Simulation summary

[r²SCAN+rVV10] As₅F₃ [P3̄]: enthalpy of formation = -1.11 eV atom⁻¹
[r2SCAN] MnSbO₄ [I4₁md]: mean Mn spin moment together with the spin it induces in its surroundings = 3.99 μB
[r²SCAN+rVV10 with HSE06 band edges] β-tellurium dioxide [Pbca], Cu interstitial (remark: further charges may be stable): number of unpaired electrons per defect of charge +2 = 1, number of unpaired electrons per defect of charge +1 = 0.00, number of unpaired electrons per defect of charge -1 = 0.00
[r²SCAN+SOC] ZrNb₂ReS₈ [P3m1]: maximum absolute site-resolved orbital moment m_orb = 0.095 μB
[r2SCAN] SrHf₂N₃ [P3̄m1]: spectral width of the transparent region above the lowest plasmon frequency = 0.00 eV, hyperbolic bandwidth = 0.00 eV, chroma C* = 38, L* = 37, a* = 35, yellowness (b*) = -16
[HSE06] Ba₃FeS₅ [Pnma]: theoretical spin-resolved band gap (one channel) = 2.61 eV
[r2SCAN] Y4NiIr2 [R-3m]: V/N = 22.2 Å³/atom
[r2SCAN] Mg₁₃Cd₄In₂Te₁₈ [Pmm2]: elastic shear modulus = 13 GPa, E = 34 GPa
[r²SCAN+U] MgV₂O₂F₆ [P1]: average volume of magnesium atoms by Bader partitioning = 5.0 Å3, average volume of vanadium atoms by Bader partitioning = 7.0 Å3, average volume of oxygen atoms by Bader partitioning = 15.8 Å3, average volume of fluorine atoms by Bader partitioning = 16.0 Å3
[r²SCAN+rVV10] Na₂BaCeBr₈ [P2/m]: occupied Br 4p band center relative to the valence band maximum = -1.82 eV
[r2SCAN] HfPdZn2 [P4/mmm]: softest optical mode frequency at q = 0 (negative if unstable) = 83.51 cm⁻¹
[r2SCAN] La₂NiIr₃P₄ [P4̄m2]: Ni spin moment magnitude (with SOC) = 0.19 μB, Ir spin moment magnitude (with SOC) = 0.03 μB, net spin magnetisation including spin-orbit coupling = 0.26 μB per formula unit